With GGA-PBEsol, we obtain for La2MgGa2 (space group P4/mbm) a conventional cell volume (Z = 2) of 259.0 Å³. With r²SCAN, we obtain for the scandium rhodium antimonide ScRh₆Sb₄ (space group P6̄m2, no. 187) a cell volume of 195.4 Å³ and a number of atoms in the cell of 11. Calculations on Ca₂ThGeMo₂O₁₂ (space group I4₁/a, no. 88) with HSE yield a unit-cell volume of 930.2 Å³ and a number of formula units Z of 4. Calculations on TaN (space group P63/mmc) with LDA yield a cell volume V (Z = 2) of 41.45 Å³. With PET-MAD-S 1.6 (machine-learned potential), we obtain for antifluorite disodium selenide a cell volume of 311.1 Å³ and a number of atoms in the cell of 12. With optPBE-vdW, we obtain for the copper manganese niobium oxide CuMn₂NbO₆ (space group R3, no. 146) a cell volume (hexagonal axes, Z = 3) of 330.4 Å³. With GGA-PBE, we obtain for intermetallic PtAu (space group P4/mmm, no. 123) a volume of the unit cell of 33.39 Å³ and a number of atoms in the cell of 2. With LAK, we obtain for the hafnium titanium germanide HfTiGe (space group P4/nmm, no. 129) a unit cell volume of 109.1 Å³, a number of atoms in the cell of 6 and a volume per atom of 18.18 Å³.